Computed values

When CaGeSeO6 [P-31c] (at 300 K) is calculated with r²SCAN, the median heat-carrier MFP is 38 nm, the median heat-carrier speed is 3.8 km/s and the median lifetime of heat-carrying phonons is 10 ps.
When AlCrO6Pd [P4_2nm] (T = 600 K) is calculated with r²SCAN, the median heat-carrier MFP is 36 nm, the median heat-carrier speed is 4.5 km/s and the median lifetime of heat-carrying phonons is 5.8 ps.